Calculated properties

Q: What does DFT-r2SCAN give for CsCa(CO3)F (#189)?
A: The phonon entropy Sph(50 K) is 18.2 J/(mol K), the phonon entropy Sph(100 K) is 57.4 J/(mol K), the phonon entropy Sph(200 K) is 123.9 J/(mol K), the phonon entropy Sph(298 K) is 172.2 J/(mol K), the phonon entropy Sph(600 K) is 270.9 J/(mol K) and the phonon entropy Sph(1000 K) is 352.1 J/(mol K).

Q: What does DFT-r2SCAN give for Pd-substituted PtAl (1 of 12 Pt sites)?
A: The relative volume of formation is -6.98 %, the heat of formation is -1.10 eV/atom and the signed distance to the convex hull of competing phases (negative if stable) is -0.0045 eV/atom.